Q: What does GGA-PBEsol give for cubic LuH2?
A: The conventional cell volume is 122.3 Å³, the number of formula units Z is 4 and the volume per atom is 10.19 Å³.

Q: What does SevenNet-l3i5 (machine-learned potential) give for SnSi3O8 in Immm?
A: The conventional cell volume is 218.2 Å³ and the number of formula units Z is 2.

Task: estimate the r2SCAN meta-GGA result for tetragonal RhZn2 in P4/mmm, tetragonal.
Answer: conventional cell volume (3 atoms) 49.23 Å³

Q: What does r²SCAN+rVV10 give for monoclinic CdAl2Br8 in Pc, monoclinic?
A: The conventional cell volume (22 atoms) is 682.2 Å³.